PET-OMAD-S (machine-learned potential) predicts that In2AlAs2Sb (P3m1, No. 156) has a volume of the conventional unit cell (Z = 1) of 170.0 Å³ and a volume per atom of 28.33 Å³.

optB88-vdW predicts that FeNi2Zn (Pmmm, No. 47) has a volume of the conventional unit cell of 46.09 Å³, a number of atoms in the cell of 4 and a volume per atom of 11.52 Å³.

MACE-MPA-0 (machine-learned potential) predicts that In2GaSb3 (Imm2) has a volume of the conventional unit cell (12 atoms) of 406.3 Å³ and a volume per atom of 33.86 Å³.

r²SCAN gives Ag9In2Bi (P2/m, No. 10) a volume of the conventional unit cell (12 atoms) of 228.9 Å³.

r²SCAN gives VPd2 (Immm, No. 71) a volume of the conventional unit cell (6 atoms) of 84.68 Å³ and a volume per atom of 14.11 Å³.

PBEsol gives Ca2BiNbO6 (P4/mmm, No. 123) a volume of the conventional unit cell of 146.6 Å³ and a number of formula units Z of 1.

r²SCAN gives Zn2GeGa5 (P3m1, No. 156) a volume of the conventional unit cell of 158.5 Å³ and a number of atoms in the cell of 8.

TPSS gives Cd2HgS2Te (Imm2, No. 44) a volume of the conventional unit cell (12 atoms) of 352.8 Å³.